PdPtGe4 (No. 30) was studied in DFT (r2SCAN), where its states at the Fermi level equals 0.25 per eV per atom. Y6GaS5 (C2/m) was studied in DFT (r2SCAN), where its mean Bader charge (Y) equals 1.74 e, its mean Bader charge (Ga) equals -2.18 e and its mean Bader charge (S) equals -1.65 e. The (0001) surface of ε-InSe (P-6m2) (ending in Se over In, from the bulk band edges) was studied in r2SCAN+rVV10, where its surface ionization energy equals 5.50 eV. Within r2SCAN+U and HSE06, double perovskite Dy2NiMnO6 is found to have a strongest infrared line of 464 cm-1, a strongest infrared line's intensity of 1115 km/mol, a total infrared intensity of 8385 km/mol and a highest polar longitudinal frequency of 697 cm-1. Mg3Sn3Se4Te2 (No. 12) was studied in SevenNet-0 (machine-learned potential), where its volume equals 26.6 Å³ per atom. CrSbSe3 (P21/m) was studied in r2SCAN+rVV10, where its hole mass within layers equals 0.55 m_e, its hole density of states mass equals 0.41 m_e, its effective density of valence states at 300 K equals 6.5e+18 per cm³, its distance to the next valence band of its spin equals 0.89 eV and its distance to the valence top of the other spin equals 0.10 eV. Within r2SCAN+U, AlCrTaO6 (No. 102) is found to have a mean Bader charge (Al) of 2.60 e, a mean Bader charge (Cr) of 2.12 e, a mean Bader charge (Ta) of 3.07 e and a mean Bader charge (O) of -1.30 e. Within DFT (r2SCAN), ZrAgZn (No. 187) is found to have an electrons per atom (filled shells, Zr 4d) of 3.4, a band centre from the Fermi level (filled shells, Zr 4d) of -1.90 eV, an electrons per atom (filled shells, Ag 4d) of 9.7, a band centre from the Fermi level (filled shells, Ag 4d) of -5.42 eV, an electrons per atom (filled shells, Zn 3d) of 9.9 and a band centre from the Fermi level (filled shells, Zn 3d) of -7.47 eV. RaHg5 (P6/mmm) was studied in DFT (r2SCAN), where its interband ε2 (0.5 eV) equals 66, its interband ε2 (0.75 eV) equals 39, its interband ε2 (1 eV) equals 22, its interband ε2 (1.25 eV) equals 11, its interband ε2 (1.5 eV) equals 12 and its interband ε2 (2 eV) equals 13. gamma-Ti3O5 (uniaxial [100] strain of -3.6%, laterally clamped) was studied in DFT-PBEsol, where its density of states within about 0.4 eV of the Fermi level equals 0.622 states/eV per atom, its energy relative to the unstrained cell equals 11.35 meV/atom and its uniaxial stress, positive in tension equals -9.682 GPa. Within hybrid DFT (HSE06), CdAu2SnS4 (No. 2) (temperature: 300) is found to have a lattice thermal conductivity in its best direction at 300 K by the Boltzmann equation in HSE06 of 5.14 W/(m K), a mean lattice thermal conductivity with one isotope of each element at 300 K by the Boltzmann equation in HSE06 of 3.25 W/(m K), a share of the heat-carrying phonons' scattering that is by four-phonon collisions at 300 K by the Boltzmann equation in HSE06 of 14.3 %, a free path beyond which half of the heat is carried at 300 K by the Boltzmann equation in HSE06 of 92.1 nm, a lattice thermal conductivity along a at 300 K by the Boltzmann equation in HSE06 of 4.74 W/(m K) and a lattice thermal conductivity along b at 300 K by the Boltzmann equation in HSE06 of 2.01 W/(m K). Within DFT (r2SCAN), TaNbRhIr (No. 119) is found to have a states at the Fermi level per eV per atom of its element (Ta 5d) of 0.79, a states at the Fermi level per eV per atom of its element (Nb 4d) of 0.88, a states at the Fermi level per eV per atom of its element (Rh 4d) of 0.36 and a states at the Fermi level per eV per atom of its element (Ir 5d) of 0.33.